Computed values

Compound & Space group & System & Theory & Bulk modulus K [GPa] \\
\hline
RhPdIn$_2$ intermetallic & P4/mmm, no. 123 & initialized in form 1 of P4/mmm & PET-OMat-S (machine-learned potential) & 125 \\